Computed values

Formula  Functional  Remark  Result
tantalum carbide (100) (Fm$\bar{3}$m)/barium stannate (100) (Pm$\bar{3}$m)  r2SCAN+rVV10  this method failed a lab check: work of separation  ideal work of separation 2.15 J/m^2
Cu$_{2}$SiS$_{3}$(010) (Cc)/molybdenum ditelluride (0001) (P6$_{3}$/mmc)  r2SCAN+rVV10  -  ideal work of separation 0.249 J/m^2; shortest film–substrate distance 3.55 Å; interfacial dipole shift 0.00301 eV
lithium bromide (110) (Fm$\bar{3}$m)/potassium selenide (110) (Fm$\bar{3}$m), coincidence cell 2  r2SCAN+rVV10  -  ideal work of separation 0.617 J/m^2; shortest film–substrate distance 2.49 Å; interfacial dipole shift 0.697 eV
zinc pyrovanadate (111) (C2/m)/hafnium silicate (110) (I4$_{1}$/amd)  r2SCAN+rVV10  -  ideal work of separation 1.19 J/m^2; shortest film–substrate distance 1.95 Å; interfacial dipole shift -1.01 eV
P63/mmc Al5C3N(0001) on P-4m2 InGaAs2(112) [zincblende (110)]  r2SCAN+rVV10  -  ideal work of separation 0.42 J/m^2; shortest film–substrate distance 2.51 Å; interfacial dipole shift -0.36 eV
HfW$_{2}$(111) (Fd$\bar{3}$m)/Sb$_{2}$TeSe$_{2}$(0001) (R3m)  r2SCAN+rVV10  this method failed a lab check: work of separation  ideal work of separation 2.60 J/m^2
hafnium oxide (100) (Pca2$_{1}$)/cadmium sulfide (11$\bar{2}$0) (P6$_{3}$mc)  r2SCAN+rVV10  -  ideal work of separation 0.51 J/m^2; shortest film–substrate distance 2.27 Å; interfacial dipole shift -0.52 eV
Fm-3m Pd(111) on P63/mmc InGaO3(0001)  r2SCAN+rVV10  this method failed a lab check: work of separation  ideal work of separation 1.15 J/m^2